formula, space group, system, functional, remark, result
scheelite-type MoCaO₄, "I4₁/a, tetragonal", O monovacancy (V_O), DD-RSH-CAM, further charges may be stable, transition level above valence band (+2/+1) 3.29 eV; transition level below conduction band (+2/+1) 3.51 eV; transition level above valence band (+1/0) 4.69 eV; transition level below conduction band (+1/0) 2.12 eV
SrZr4(AsO4)6, R-3, Nd on Sr's site, HSE06 hybrid DFT, 4f levels left out, transition level above valence band (+1/-1) 4.05 eV; transition level below conduction band (+1/-1) 2.36 eV
Al₆NaRb₂F₂₁, "C2, monoclinic", antisite Al on the Na sublattice (Al_Na), HSE06 hybrid DFT, "further charges may be stable; By its imaginary polar vibration the perfect crystal would distort at 0 K, and these numbers are for the undistorted form", transition level above valence band (+2/0) 7.46 eV; transition level below conduction band (+2/0) 2.11 eV
inverse spinel Mg2SnO4, Imma, "N on O's site, site 8i at 0.23 0.25 0.0", HSE06 hybrid DFT, -, transition level above valence band (+1/0) 0.79 eV; transition level below conduction band (+1/0) 3.69 eV; transition level above valence band (0/-1) 2.42 eV; transition level below conduction band (0/-1) 2.06 eV
ordered ZnSe₀.₇₅S₀.₂₅, "P4̄3m, cubic", antisite S on the Zn sublattice (S_Zn), HSE06 hybrid DFT, further charges may be stable, transition level above valence band (+2/+1) 0.07 eV; transition level below conduction band (+2/+1) 2.51 eV; transition level above valence band (+1/0) 0.47 eV; transition level below conduction band (+1/0) 2.12 eV; transition level above valence band (0/-2) 1.74 eV; transition level below conduction band (0/-2) 0.84 eV
Ga₃LaSrO₇, "Cmm2, orthorhombic", "Ga monovacancy (V_Ga), Wyckoff position 4e at (0, 0.36, 0.54)", HSE06 hybrid DFT, -, transition level above valence band (+3/+2) 0.54 eV; transition level below conduction band (+3/+2) 4.51 eV; transition level above valence band (+2/+1) 0.94 eV; transition level below conduction band (+2/+1) 4.10 eV; transition level above valence band (+1/0) 2.09 eV; transition level below conduction band (+1/0) 2.95 eV
BaMg3TiN4, Cm, K on Ba's site, HSE06 hybrid DFT, further charges may be stable, transition level above valence band (0/-1) 0.58 eV; transition level below conduction band (0/-1) 2.75 eV
cubic InP, "F4̄3m, cubic", In monovacancy (V_In), HSE06 hybrid DFT, v_In(0) can rearrange into a lower defect; the host may rearrange around v_In(0); v_In can rearrange into a lower defect, transition level above valence band (0/-1) 0.62 eV; transition level below conduction band (0/-1) 0.73 eV
ordered Hg₀.₂₅Zn₀.₇₅Te, "Pmn2₁, orthorhombic", "F substitutional on Te (F_Te), Wyckoff site 2a, x = 0, y = 0.82, z = 0.86", r2SCAN+rVV10 with HSE06 band edges, further charges may be stable, transition level above valence band (+1/-1) 0.62 eV; transition level below conduction band (+1/-1) 1.02 eV
SnCdF₆, "R3̄, rhombohedral", Cd monovacancy (V_Cd), r2SCAN with HSE06 band edges, further charges may be stable, transition level above valence band (-1/-2) 3.56 eV; transition level below conduction band (-1/-2) 2.69 eV
MgTi₂O₁₀P₂, "P2₁/c, monoclinic", antisite Ti on the Mg sublattice (Ti_Mg), HSE06 hybrid DFT, further charges may be stable, transition level above valence band (+2/+1) 2.76 eV; transition level below conduction band (+2/+1) 2.31 eV; transition level above valence band (+1/0) 4.67 eV
InMg₂SbN₄, "Pmn2₁, orthorhombic", H interstitial (Hᵢ), HSE06 hybrid DFT, -, transition level above valence band (+1/0) 2.21 eV; transition level below conduction band (+1/0) 0.03 eV